DFT results

antifluorite beryllium carbide, Be interstitial (Be_i) | DD-RSH-CAM (remark: further charges may be stable) | (+2/+1) level relative to the valence band maximum: 2.00 eV | (+2/+1) level's depth below the conduction band minimum: 0.08 eV | (+1/0) level relative to the valence band maximum: 2.05 eV | (+1/0) level's depth below the conduction band minimum: 0.02 eV
CaPtGa3 in Cmcm | r2SCAN meta-GGA | first-neighbor distance r(Pt–Ga): 2.43 angstrom | first-neighbor distance r(Ca–Ga): 3.13 angstrom
C10HgMn2O10 in P-1, at 3 gigapascals | optPBE-vdW | orientationally averaged effective hole mass (harmonic average): 3.390 m0
LaY2Mg9 intermetallic in R-3m | r2SCAN meta-GGA | average atomic basin volume of lanthanum from Bader analysis: 30.9 Å^3 | average atomic basin volume of yttrium from Bader analysis: 23.7 Å^3 | average atomic basin volume of magnesium from Bader analysis: 24.6 Å^3
Sr2MgN6C6O6 in R-3 | HSE06 hybrid DFT | lowest zone-centre optic mode frequency (negative when imaginary): 100.5 cm^-1
BaNi(CO3)2 in R-3 | r²SCAN+U | effective hole mass parallel to the ab plane: 3.2 m0 | hole eff. mass (c direction): 8.7 m0
TiFe2Pd8 intermetallic in C2/m | r2SCAN meta-GGA | saturation magnetization: 0.54 T | electron spin polarisation at εF: -25 %
scheelite-type hafnium germanate | r2SCAN meta-GGA | Ge quadrupolar coupling constant CQ (absolute value): 39.4 MHz | highest nuclear quadrupole resonance frequency of germanium: 6.56 MHz | zz component of the O electric-field-gradient tensor in its principal axis system: 9.18 ×10²¹ V/m² | (Vxx − Vyy)/Vzz at the O site: 0.56 | O quadrupolar coupling constant CQ (absolute value): 5.68 MHz | highest nuclear quadrupole resonance frequency of oxygen: 1.62 MHz
TlSbP2S6 in P21, holes | HSE06+SOC | thermopower S with 1e+18 carriers/cm³ at 300 K: 656 uV/K | thermopower S with 1e+19 carriers/cm³ at 300 K: 458 uV/K | thermopower S with 1e+20 carriers/cm³ at 300 K: 267 uV/K | thermopower S with 1e+21 carriers/cm³ at 300 K: 89 uV/K
lanthanum silver titanium oxide (LaAg3Ti4O12) in Im-3 | r2SCAN meta-GGA | saturation magnetization: 0.10 T | electron spin polarisation at εF: -100 %
Gd2Cu2O2SeS in P4mm | r2SCAN meta-GGA | effective hole mass parallel to the ab plane: 0.72 m0 | hole eff. mass (c direction): 3.6 m0
manganese gold antimonide (MnAuSb2) in Pm | r²SCAN+SOC | MAE density: 2.20 MJ/m³ | E_MCA: 1.2 meV per magnetic atom | anisotropy field: 11 T | hardness parameter κ: 3.22 | theoretical (BH)_max: 53 kJ/m³ | spin magnetization: 0.52 T